Simulation summary

Within PBEsol, HfSn2SiO8 (Pmmn, No. 59) is found to have a unit cell volume (24 atoms) of 266.7 Å³.

Within PET-MAD-S 1.6 (machine-learned potential), CaSn2S5 (P-1) is found to have a volume of the unit cell (16 atoms) of 393.1 Å³.

RbNaLiAs (R3m, No. 160) was studied in HSE06, where its volume of the unit cell (hexagonal axes, 12 atoms) equals 365.7 Å³.

Cs6Li6Sc47In37Te96 (P-3m1, No. 164) was studied in r²SCAN+rVV10, where its cell volume V (192 atoms) equals 5848 Å³.

La2Pd9Sn4 (P-3m1) was studied in r2SCAN, where its cell volume V equals 299.8 Å³ and its number of formula units Z equals 1.

Within r²SCAN+U+rVV10, VF4 (C2/m) is found to have a cell volume (Z = 2) of 122.3 Å³.

PNO (P32) was studied in PBEsol, where its unit cell volume equals 101.5 Å³, its number of formula units Z equals 3 and its volume per atom equals 11.27 Å³.

Within r2SCAN, hexagonal Li2O2 (P63/mmc) is found to have a volume of the unit cell (8 atoms) of 63.84 Å³.

Within r2SCAN, Nb6RhAu (Pm-3, No. 200) is found to have a unit cell volume of 139.1 Å³ and a number of formula units Z of 1.

Cu2MoO5 (C2/m) was studied in r²SCAN+U, where its volume of the conventional unit cell (Z = 4) equals 428.8 Å³.

Y5BS4 (I4/m, No. 87) was studied in r2SCAN, where its unit cell volume (Z = 2) equals 419.4 Å³.

HfSn3S6Te2 (P3m1, No. 156) was studied in rev-vdW-DF2, where its cell volume (Z = 1) equals 297.7 Å³.